First-principles data

GGA-PBEsol predicts that tantalum zinc carbide (Ta₂ZnC) in P-3m1, no. 164 has a magnetic moment of 0.00 μB per atom.
r²SCAN gives La2Pd4Zn5 in Fmmm an elastic stiffness constant C11 of 138 GPa, an elastic stiffness constant C12 of 74.7 GPa, an elastic stiffness constant C13 of 87.6 GPa, an elastic stiffness constant C22 of 123 GPa, an elastic stiffness constant C23 of 85.1 GPa and an elastic stiffness constant C33 of 147 GPa.
TASK gives silver mercury indium sulfide (AgHg₂InS₄) in Cm, no. 8 a hole effective mass (harmonic mean over directions) of 0.376 m_e and a median of the energy distribution of optical transitions of 5.342 eV.
HSE06 + spin-orbit coupling gives conduction electrons in tantalum nickel arsenide (TaNiAs) in Pnma, no. 62 a maximum S²σ/τ at 300 K of 16 ×10¹⁰ W/(m K² s), a maximum S²σ/τ at 600 K of 52 ×10¹⁰ W/(m K² s) and a maximum S²σ/τ at 900 K of 71 ×10¹⁰ W/(m K² s).
HSE06 + spin-orbit coupling gives MoTe₂ (molybdenum ditelluride) in P-6m2, no. 187 an a-axis Seebeck coefficient αa (undoped, T = 600 K) of -98 μV K⁻¹ and an a-axis Seebeck coefficient αa (undoped, T = 900 K) of -54 μV K⁻¹.
r²SCAN predicts that iron iridium arsenide (FeIrAs₆) in C2/m, no. 12 has a N(EF) of 0.029 per eV per atom.
r²SCAN predicts that Rb₂CaCl₂I₂ in I4/mmm, no. 139 (+2% biaxial strain in the (001) plane, other dimensions held) has a frequency of the lowest Γ-point optical mode (negative values denote imaginary frequencies) of 32.14 cm^-1, an average electronic part of the relative permittivity of 2.724, a zero-frequency electronic refractive index (directional average) of 1.650 and a signed birefringence (nε − nω) of 0.037.
r²SCAN gives Bi3B7O12 in P-1 an electron DOS mass mde of 0.78 m_e, a conduction band effective density of states Nc at 300 K of 1.7e+19 cm⁻³, a gap to the next-higher conduction band of 0.87 eV, a hole eff. mass of 1.1 m_e, a hole DOS effective mass of 2.7 m_e and a valence-band effective DOS at 300 K of 1.1e+20 cm⁻³.
BEEF-vdW gives the Hf-Pb compound Hf₃Pb in Pm-3m, no. 221 a mean atomic volume of 22.5 A^3/atom.
r²SCAN predicts that barium gallium nitride (Ba₃Ga₃N₅) in C2/c, no. 15 has an εs of 24.1.
MACE-MPA-0 (machine-learned potential) predicts that AgInOS in P2₁/c, no. 14 (remark: doubtful) has a Voigt–Reuss–Hill shear modulus of 19.53 GPa, a Young's modulus (Voigt–Reuss–Hill average) of 51.47 GPa, a Hill-averaged Poisson ratio of 0.318, an isotropic aggregate VP of 3.655 km s⁻¹, a transverse acoustic velocity vT in polycrystalline form of 1.889 km s⁻¹ and an elastic Debye temperature θD of 229.9 K.
In the lab, FeTaO4 (P42/mnm) shows an ordered moment of 2.96 μB (for Fe, 77 K). HSE predicts that FeTaO4 in Cmm2 has a maximum absolute local magnetic moment on Fe (atomic-sphere integration) of 4.05 μB.
r²SCAN gives Gd2W3O12 in C2/c (at 600 K) a cubic anharmonicity of the forces at classical thermal amplitudes as a percentage of the harmonic term of 19, a four-phonon share of heat-carrying phonon scattering in per cent of 12 and an off-diagonal contribution to lattice thermal conductivity in percent of 43.
r2SCAN+U gives AgMgCrCl6 in P-31c a closest Cr–Cl contact distance of 2.37 Å, a closest Mg–Cl contact distance of 2.49 Å and a closest Ag–Cl contact distance of 2.76 Å.
r²SCAN gives sodium lanthanum iridium oxide (NaLa₂IrO₆) in P2₁/c, no. 14 (at 600 K) a lattice thermal conductivity along the a axis within a single 100 nm grain of 1.4 W m⁻¹ K⁻¹, a b-axis κph within one 100 nm crystallite of 1.5 W m⁻¹ K⁻¹ and a lattice thermal conductivity along the c axis within a single 100 nm grain of 1.4 W m⁻¹ K⁻¹.
r²SCAN gives the Ta-Cr-Al compound Ta₂CrAl₃ in R-3m, no. 166 a magnitude of the Cr quadrupole coupling constant of 3.18 MHz, a max. NQR freq. (Cr) of 1.72 MHz, a main component Vzz of the EFG tensor at Al of -2.04 ×10²¹ V/m², a ηQ(Al) of 0.12, a magnitude of the Al quadrupole coupling constant of 7.22 MHz and a max. NQR freq. (Al) of 2.16 MHz.